Computed values

r²SCAN+U and HSE06 predicts that FeSO3 (R-3) has a strongest infrared line of 839 cm-1, a strongest infrared line's intensity of 1462 km/mol, a total infrared intensity of 3312 km/mol and a highest polar longitudinal frequency of 994 cm-1.
r²SCAN+rVV10 predicts that Nd (0001) on an Y$_{2}$BiO$_{2}$ (101) substrate has a work of separation of 1.96 J/m², a shortest distance across of 2.21 Å and a contact potential of -0.346 eV.
r²SCAN+U gives cuprous chromite (R-3m) a magnetic moment of 0.00 μB/atom.
DFT-r2SCAN predicts that Zr$_{2}$HfMg$_{2}$ (I4/mmm) has a plasma frequency of 3.85 eV, a rms Fermi velocity of 4.38 ×10⁵ m/s, a resistivity times mean free path of 15.8 ×10⁻¹⁶ Ω m², a lowest plasma frequency of 2.92 eV, a highest plasma frequency of 4.23 eV and a resistivity times mean free path along best axis of 12.9 ×10⁻¹⁶ Ω m².
MACE-MPA-0 (machine-learned potential) gives GaPd$_{2}$Ba (R-3m) (-1.5% biaxial strain in the (0001) plane) a volume of 23.8 Å³/atom.
DFT-PBEsol predicts that Fe$_{5}$ZrB$_{2}$ (Immm) (no spin) has a volume of 10.3 Å³/atom.
DFT-HSE06 predicts that the Ba 3d5/2 XPS peak of cubic barium zirconate has a binding energy from the valence band top of 773.33 eV.
r²SCAN+SOC gives CaNd2Ni4Ga2 (C2/m) a magnetic moment of 0.74 μB/atom.
r²SCAN+rVV10 gives NbAuSe$_{4}$ (C2/m) a volume of 21.8 Å³/atom.
r²SCAN+rVV10 with HSE06 band edges gives single-layer HfS$_{2}$ supported on Zr (0001) (remark: the sheet didn't stay whole; this method failed a lab check: a barrier's change between two contacts, against spectra) an electron barrier of 0.410 eV and a hole barrier of 1.64 eV.
DFT-r2SCAN predicts that PtFeSc$_{4}$ (C2/c) has a density of 5.88 g/cm³.
DFT-r2SCAN gives ordered TiIrCuGa$_{0.5}$Al$_{0.5}$ (P-4m2) an interband ε2 (0.5 eV) of 23, an interband ε2 (0.75 eV) of 11, an interband ε2 (1 eV) of 9.1, an interband ε2 (1.25 eV) of 8.9, an interband ε2 (1.5 eV) of 17 and an interband ε2 (2 eV) of 23.
DFT-PBEsol gives Sr3Mg2As4 (C2/m) a bulk modulus of 46 GPa.
vdW-DF2 gives ordered Ga$_{0.5}$Al$_{1.5}$NP (P3m1) a formation energy of -0.67 eV/atom.
r²SCAN+rVV10 predicts that BiCdSe2Br (Pnma) (at 300 K) has a frequency below which heat is carried (50%) of 26 cm-1 and a frequency below which heat is carried (90%) of 92 cm-1.
r²SCAN+rVV10 predicts that La$_{3}$ONTe$_{2}$ (Pnma) has an electrons per atom (filled shells, La 5d) of 1.6, a band centre from the valence band top (filled shells, La 5d) of -2.39 eV, an electrons per atom (filled shells, La 4f) of 0.2, a band centre from the valence band top (filled shells, La 4f) of -1.39 eV, an electrons per atom (filled shells, O 2p) of 4.7 and a band centre from the valence band top (filled shells, O 2p) of -3.06 eV.